Calculations on the (10-10) surface of Y6ZnGe2S14 (P3) (ending in half a plane of Zn over 2 S) with r2SCAN yield an avg. surface energy γs of 0.68 J m⁻², an E − E_VBM of occupied surface states of 0.26 eV and an azimuthally averaged mean surface stress (tensile > 0) of 0.2 N/m.

Calculations on CoTaTe2 (P3m1) with HSE06 with spin–orbit coupling yield a thermopower S (undoped, T = 600 K) of 98 uV/K and a thermopower S (undoped, T = 900 K) of 93 uV/K.

With r2SCAN with HSE06 band edges, we obtain for Sr incorporated on the Ag sublattice in silver metasilicate (P212121) (4a position with (x, y, z) = (0.1, 0.13, 0.62)) (remark: further charges may be stable) an ε(+/0) − Ev of 1.93 eV and an Ec − ε(+/0) of 0.09 eV.

With HSE06 with spin–orbit coupling, we obtain for positive charge carriers (holes) in δ-yttrium sulfide (P21/m) a S at carrier concentration 1e+18 cm⁻³ and T = 300 K of 486 uV/K, a S at carrier concentration 1e+19 cm⁻³ and T = 300 K of 290 uV/K, a S at carrier concentration 1e+20 cm⁻³ and T = 300 K of 117 uV/K and a S at carrier concentration 1e+21 cm⁻³ and T = 300 K of 39 uV/K.

Calculations on non-crystalline zinc gallium germanium oxide (Ga/(Zn+Ga+Ge) = 0.2, Ge/(Zn+Ga+Ge) = 0.15) with r2SCAN+rVV10 (remark: a learned potential made the glass) yield an electronic dielectric constant of 3.78 and a static dielectric constant (electronic + ionic) of 11.5.

Calculations on Ag2SnF6 (silver tin fluoride) (P42/mnm) with r2SCAN yield a crystal density of 5.05 g/cm³.

Calculations on N on Te's site in CuZn2AlTe4 (I-42m) with DD-RSH-CAM yield an ε(0/−) − Ev of 0.05 eV and an Ec − ε(0/−) of 2.68 eV.

Calculations on Mg5Se4Te (R-3m) with r2SCAN yield a net spin moment of 0.00 Bohr magnetons per atom.